Sn3As2Te6 in R-3m by r2SCAN+rVV10 => volume of the conventional unit cell (hexagonal axes) 984.1 Å³, number of atoms in the cell 33
BaZrRhAl in F-43m by PET-OMat-S (machine-learned potential) => volume of the conventional unit cell (Z = 4) 343.2 Å³
CaFe3Ti4O12 in R3 by HSE => volume of the conventional unit cell (hexagonal axes, Z = 3) 619.8 Å³
ordered Hf0.5ZrTi0.5CN in C2/m by PET-OMat-S (machine-learned potential) => volume of the conventional unit cell 189.7 Å³, number of atoms in the cell 16
GaBP2 in P3m1 by PET-MAD-S 1.6 (machine-learned potential) => volume of the conventional unit cell (4 atoms) 62.92 Å³
Pb2MgSn2S5 in R-3m by GGA-PBEsol => volume of the conventional unit cell (hexagonal axes, Z = 3) 700.4 Å³
SrNi2AuGe in P4/nmm by GGA-PBE => volume of the conventional unit cell (10 atoms) 186.6 Å³
ScNbGe4 in F222 by PET-OMAD-S (machine-learned potential) => volume of the conventional unit cell 399.1 Å³, number of atoms in the cell 24, volume per atom 16.63 Å³
Rh4Pt5Zn in P4/mmm by r²SCAN => volume of the conventional unit cell 144.8 Å³, number of formula units Z 1, volume per atom 14.48 Å³
Ba2La2Co4O11 in Pmmm by HSE => volume of the conventional unit cell 240.3 Å³, number of formula units Z 1, volume per atom 12.65 Å³
TiW2 in P63/mmc by r²SCAN => volume of the conventional unit cell 206.0 Å³, number of formula units Z 4
fcc Cu by MEAM (force field) => volume of the conventional unit cell (4 atoms) 47.17 Å³, volume per atom 11.79 Å³
Rb2O2 in Immm by r2SCAN+rVV10 => volume of the conventional unit cell 173.0 Å³, number of formula units Z 2
AgIn in P4/mmm by r2SCAN+D4 => volume of the conventional unit cell 40.28 Å³, number of formula units Z 1
Tl2Sb2O(PO4)2 in P1 by r²SCAN => volume of the conventional unit cell (15 atoms) 281.8 Å³, volume per atom 18.79 Å³
PtCu3Zn in C2/m by PET-MAD-S 1.6 (machine-learned potential) => volume of the conventional unit cell 254.8 Å³, number of atoms in the cell 20
NaLi3Te2 in P-4m2 by PBEsol+D3 => volume of the conventional unit cell 144.2 Å³, number of formula units Z 1, volume per atom 24.03 Å³
YCoIrSi2 in I-4m2 by r²SCAN => volume of the conventional unit cell (Z = 2) 155.0 Å³
AgCu in P4/mmm by EAM (force field) => volume of the conventional unit cell 29.26 Å³, number of formula units Z 1
Li8SO3 in Pm-3m by GGA-PBEsol => volume of the conventional unit cell (12 atoms) 116.8 Å³
Ca2Ni4Ga3Ge in P-4m2 by r²SCAN => volume of the conventional unit cell (10 atoms) 163.5 Å³, volume per atom 16.35 Å³
Ba4Se3O in Pm-3m by GGA-PBEsol => volume of the conventional unit cell (8 atoms) 259.8 Å³
LaAuO in P4/nmm by HSE => volume of the conventional unit cell (6 atoms) 124.9 Å³, volume per atom 20.82 Å³
SrPb3O4 in I4mm by HSE => volume of the conventional unit cell 346.6 Å³, number of atoms in the cell 16
Ag5AuCu10 in Immm by PET-MAD-S 1.6 (machine-learned potential) => volume of the conventional unit cell 440.4 Å³, number of atoms in the cell 32, volume per atom 13.76 Å³
Cu3GeN in Pm-3m by r2SCAN+SOC => volume of the conventional unit cell (5 atoms) 61.98 Å³
LiLuNiSn in F-43m by LDA => volume of the conventional unit cell (16 atoms) 249.4 Å³
HfSn2S6 in C2/m by PBE+D3(BJ) => volume of the conventional unit cell (Z = 2) 402.8 Å³
LuCuAsI in P3m1 by PET-OMat-S+D3(BJ) (machine-learned potential) => volume of the conventional unit cell 104.8 Å³, number of atoms in the cell 4, volume per atom 26.20 Å³
Sr2TiSnO6 in Pmm2 by SevenNet-l3i5 (machine-learned potential) => volume of the conventional unit cell 131.6 Å³, number of formula units Z 1
Co3O2F4 in P21 by r²SCAN => volume of the conventional unit cell (Z = 2) 191.9 Å³
BaPtH4 in Immm by r²SCAN => volume of the conventional unit cell 170.8 Å³, number of atoms in the cell 12